Calculated properties

Calculations on Fr2NaScAt6 (space group Fm-3m) with r2SCAN+rVV10 yield a mean Bader basin volume (Fr) of 47.9 Å³, a mean Bader basin volume (Na) of 9.7 Å³, a mean Bader basin volume (Sc) of 11.9 Å³ and a mean Bader basin volume (At) of 56.8 Å³.
With r2SCAN, we obtain for Sr2RhSn8 intermetallic (space group P4/mmm) a mean Bader basin volume (Sr) of 18.5 Å³, a mean Bader basin volume (Rh) of 21.1 Å³ and a mean Bader basin volume (Sn) of 28.9 Å³.
Calculations on the sodium cobalt gold oxide Na4CoAuO5 (space group Cmcm) with r2SCAN+U yield a mean Bader basin volume (Na) of 8.5 Å³, a mean Bader basin volume (Co) of 9.3 Å³, a mean Bader basin volume (Au) of 20.8 Å³ and a mean Bader basin volume (O) of 15.6 Å³.
Calculations on the sodium manganese telluride Na2MnTe3 (space group C2/m) with r2SCAN+rVV10 yield a mean Bader basin volume (Na) of 10.1 Å³, a mean Bader basin volume (Mn) of 12.6 Å³ and a mean Bader basin volume (Te) of 44.5 Å³.
With r2SCAN, we obtain for the bismuth cadmium hafnium oxide BiCd2HfO6 (space group R3) a mean Bader basin volume (Bi) of 15.2 Å³, a mean Bader basin volume (Cd) of 15.0 Å³, a mean Bader basin volume (Hf) of 10.2 Å³ and a mean Bader basin volume (O) of 13.5 Å³.
Calculations on CuBr (space group P63/mmc) with r2SCAN yield a mean Bader basin volume (Cu) of 15.6 Å³ and a mean Bader basin volume (Br) of 29.0 Å³.
With r2SCAN, we obtain for YSc3Rh intermetallic (space group Pmmn) a mean Bader basin volume (Y) of 21.3 Å³, a mean Bader basin volume (Sc) of 19.3 Å³ and a mean Bader basin volume (Rh) of 38.1 Å³.
With r2SCAN, we obtain for the hafnium fluoride HfF4 (space group P21/c) a mean Bader basin volume (Hf) of 9.2 Å³ and a mean Bader basin volume (F) of 12.4 Å³.
Calculations on the yttrium silver oxide YAgO3 (space group Pbcm) with r2SCAN yield a mean Bader basin volume (Y) of 12.3 Å³, a mean Bader basin volume (Ag) of 15.3 Å³ and a mean Bader basin volume (O) of 12.8 Å³.
Calculations on YbAu (space group Pm-3m) with r2SCAN yield a mean Bader basin volume (Yb) of 16.1 Å³ and a mean Bader basin volume (Au) of 29.1 Å³.
With r2SCAN, we obtain for SrIr2Sn2 (space group P4/nmm) a mean Bader basin volume (Sr) of 18.4 Å³, a mean Bader basin volume (Ir) of 26.3 Å³ and a mean Bader basin volume (Sn) of 20.0 Å³.
Calculations on the yttrium zinc indium germanide Y3ZnIn3Ge2 (space group P-62m) with r2SCAN yield a mean Bader basin volume (Y) of 17.2 Å³, a mean Bader basin volume (Zn) of 18.3 Å³, a mean Bader basin volume (In) of 25.1 Å³ and a mean Bader basin volume (Ge) of 28.5 Å³.